DFT results

KTP-type KSnO(PO4) was studied in r2SCAN with HSE06 band edges (remark: only lower bounds), where its depth of the n-type pinning level below EC equals 0.43 eV.